DFT results

K<sub>2</sub>PbHgBr<sub>6</sub> (R3, rhombohedral) was studied in r2SCAN+rVV10, where its energy above the convex hull equals 51 meV per atom, its E<sub>coh</sub> equals 2.70 eV/atom, its calculated density equals 4.62 g cm⁻³ and its spin-orbit-corrected formation energy per atom equals -1.208 eV/atom.
CsLaCdS<sub>3</sub> (Cmcm, orthorhombic) was studied in r2SCAN+rVV10, where its energy above the convex hull equals 6 meV per atom, its E<sub>coh</sub> equals 4.32 eV/atom and its calculated density equals 4.36 g cm⁻³.
Within r2SCAN+U, CsCuCrF<sub>6</sub> (Imma, orthorhombic) is found to have an energy above the convex hull of 0.0 meV per atom and a calculated density of 4.38 g cm⁻³.
FrNa<sub>2</sub>BS<sub>3</sub> (Pmmn, orthorhombic) was studied in r2SCAN+rVV10, where its energy above the convex hull equals 0.0 meV per atom, its calculated density equals 3.60 g cm⁻³ and its spin-orbit-corrected formation energy per atom equals -1.167 eV/atom.
Cs<sub>2</sub>LaPuSe<sub>4</sub> (P2/m, monoclinic) was studied in r2SCAN+rVV10, where its energy above the convex hull equals 4 meV per atom, its E<sub>coh</sub> equals 4.50 eV/atom, its calculated density equals 5.76 g cm⁻³ and its spin-orbit-corrected formation energy per atom equals -1.949 eV/atom.
KNa<sub>4</sub>H<sub>5</sub> (C2/m, monoclinic) was studied in r2SCAN, where its energy above the convex hull equals 26 meV per atom, its E<sub>coh</sub> equals 1.95 eV/atom and its calculated density equals 1.45 g cm⁻³.
Ac<sub>2</sub>SnS<sub>5</sub> (Pbam, orthorhombic) was studied in r2SCAN, where its energy above the convex hull equals 0.0 meV per atom, its E<sub>coh</sub> equals 4.93 eV/atom, its calculated density equals 6.21 g cm⁻³ and its spin-orbit-corrected formation energy per atom equals -1.792 eV/atom.
Na<sub>3</sub>TlBr<sub>6</sub> (P2<sub>1</sub>/c, monoclinic) was studied in r2SCAN+rVV10, where its energy above the convex hull equals 21 meV per atom, its E<sub>coh</sub> equals 2.75 eV/atom, its calculated density equals 4.43 g cm⁻³ and its spin-orbit-corrected formation energy per atom equals -1.280 eV/atom.
CoRuAsO6 (P-31c) was studied in r2SCAN+U, where its energy above the convex hull equals 32 meV per atom and its calculated density equals 5.89 g cm⁻³.
Within r2SCAN, Mg<sub>3</sub>B<sub>7</sub>O<sub>13</sub>F (R3c, rhombohedral) is found to have an energy above the convex hull of 0.0 meV per atom, an E<sub>coh</sub> of 6.40 eV/atom and a calculated density of 2.86 g cm⁻³.
Within r2SCAN, Mg2Pt3O8 (R-3m) is found to have an energy above the convex hull of 27 meV per atom, an E<sub>coh</sub> of 4.67 eV/atom, a calculated density of 8.29 g cm⁻³ and a spin-orbit-corrected formation energy per atom of -1.363 eV/atom.
Within r2SCAN+rVV10, CuInNpSe3 (Cmcm) is found to have an energy above the convex hull of 84 meV per atom, an E<sub>coh</sub> of 4.28 eV/atom, a calculated density of 7.16 g cm⁻³ and a spin-orbit-corrected formation energy per atom of -0.969 eV/atom.
Within r2SCAN+U+rVV10, TlAgVI<sub>6</sub> (C2, monoclinic) is found to have an energy above the convex hull of 73 meV per atom, a calculated density of 5.50 g cm⁻³ and a spin-orbit-corrected formation energy per atom of -0.393 eV/atom.
Cs3NaZn2H8 (P-3m1) was studied in r2SCAN, where its energy above the convex hull equals 6 meV per atom, its E<sub>coh</sub> equals 2.08 eV/atom and its calculated density equals 3.48 g cm⁻³.
Within r2SCAN+rVV10, RbAcVS<sub>4</sub> (P2<sub>1</sub>/m, monoclinic) is found to have an energy above the convex hull of 53 meV per atom, an E<sub>coh</sub> of 4.84 eV/atom, a calculated density of 4.14 g cm⁻³ and a spin-orbit-corrected formation energy per atom of -1.706 eV/atom.
lithium calcium phosphate (LiCaPO<sub>4</sub>) (P31c, trigonal) was studied in r2SCAN, where its energy above the convex hull equals 4 meV per atom, its E<sub>coh</sub> equals 5.55 eV/atom and its calculated density equals 2.91 g cm⁻³.
Within r2SCAN, SrHf<sub>4</sub>(PO<sub>4</sub>)<sub>6</sub> (R-3, rhombohedral) is found to have an energy above the convex hull of 0.0 meV per atom, an E<sub>coh</sub> of 6.37 eV/atom, a calculated density of 4.48 g cm⁻³ and a spin-orbit-corrected formation energy per atom of -3.059 eV/atom.
Within r2SCAN, RaCu3O4 (Cmmm) is found to have an energy above the convex hull of 1 meV per atom, an E<sub>coh</sub> of 4.32 eV/atom, a calculated density of 6.31 g cm⁻³ and a spin-orbit-corrected formation energy per atom of -1.259 eV/atom.
RbSr<sub>2</sub>BiO<sub>5</sub> (Immm, orthorhombic) was studied in r2SCAN, where its energy above the convex hull equals 0.0 meV per atom, its E<sub>coh</sub> equals 4.43 eV/atom, its calculated density equals 5.88 g cm⁻³ and its spin-orbit-corrected formation energy per atom equals -2.061 eV/atom.
Within r2SCAN, ScGaO3 (Pnma) is found to have an energy above the convex hull of 56 meV per atom, an E<sub>coh</sub> of 5.99 eV/atom and a calculated density of 5.40 g cm⁻³.
magnesium arsenate (Mg<sub>3</sub>(AsO<sub>4</sub>)<sub>2</sub>) (I-4, tetragonal) was studied in r2SCAN, where its energy above the convex hull equals 0.0 meV per atom, its E<sub>coh</sub> equals 4.82 eV/atom and its calculated density equals 4.01 g cm⁻³.
BaP<sub>3</sub>NO<sub>11</sub> (P2<sub>1</sub>/c, monoclinic) was studied in r2SCAN, where its energy above the convex hull equals 41 meV per atom, its E<sub>coh</sub> equals 5.02 eV/atom and its calculated density equals 2.68 g cm⁻³.
CsBiCuBr<sub>6</sub> (P1, triclinic) was studied in r2SCAN+U+rVV10, where its energy above the convex hull equals 53 meV per atom, its calculated density equals 4.90 g cm⁻³ and its spin-orbit-corrected formation energy per atom equals -0.917 eV/atom.
Within r2SCAN, Cm<sub>6</sub>TeO<sub>12</sub> (R-3, rhombohedral) is found to have an energy above the convex hull of 0.0 meV per atom, an E<sub>coh</sub> of 6.22 eV/atom, a calculated density of 10.54 g cm⁻³, a total magnetization of 0.00 μB per formula unit and a spin-orbit-corrected formation energy per atom of -3.086 eV/atom.
NaAg<sub>2</sub>InF<sub>6</sub> (P2<sub>1</sub>/c, monoclinic) was studied in r2SCAN, where its energy above the convex hull equals 0.0 meV per atom, its E<sub>coh</sub> equals 3.66 eV/atom and its calculated density equals 5.50 g cm⁻³.
MnAlCl<sub>6</sub> (C2, monoclinic) was studied in r2SCAN+U+rVV10, where its energy above the convex hull equals 11 meV per atom and its calculated density equals 2.69 g cm⁻³.
Within r2SCAN, Na<sub>5</sub>GaGe<sub>2</sub> (P2<sub>1</sub>/m, monoclinic) is found to have an energy above the convex hull of 0.0 meV per atom, an E<sub>coh</sub> of 2.19 eV/atom and a calculated density of 2.61 g cm⁻³.
KTlSiF<sub>6</sub> (P312, trigonal) was studied in r2SCAN, where its energy above the convex hull equals 66 meV per atom, its E<sub>coh</sub> equals 4.51 eV/atom, its calculated density equals 4.00 g cm⁻³ and its spin-orbit-corrected formation energy per atom equals -3.056 eV/atom.
Measurements on Al2O3 (R-3c) find a density of 3.98 g/cm³ (ceramic, sintered). Measurements on Al2O3 (corundum, R-3c) find a cohesive energy of 731 kcal/mol. alumina (Al<sub>2</sub>O<sub>3</sub>) (P1, triclinic) was studied in r2SCAN, where its energy above the convex hull equals 97 meV per atom, its E<sub>coh</sub> equals 6.35 eV/atom and its calculated density equals 3.48 g cm⁻³.
BaB<sub>2</sub>S<sub>3</sub>O<sub>13</sub> (Pnma, orthorhombic) was studied in r2SCAN, where its energy above the convex hull equals 0.0 meV per atom, its E<sub>coh</sub> equals 5.16 eV/atom and its calculated density equals 3.20 g cm⁻³.
C<sub>8</sub>H<sub>8</sub>Cd<sub>2</sub>N<sub>16</sub> (P2<sub>1</sub>/c, monoclinic) was studied in r2SCAN+rVV10, where its energy above the convex hull equals 162 meV per atom, its E<sub>coh</sub> equals 4.69 eV/atom and its calculated density equals 2.47 g cm⁻³.
Cs<sub>3</sub>Hg<sub>2</sub>Cl<sub>2</sub>F<sub>5</sub> (I4/mmm, tetragonal) was studied in r2SCAN+rVV10, where its energy above the convex hull equals 4 meV per atom, its E<sub>coh</sub> equals 3.08 eV/atom, its calculated density equals 5.80 g cm⁻³ and its spin-orbit-corrected formation energy per atom equals -2.169 eV/atom.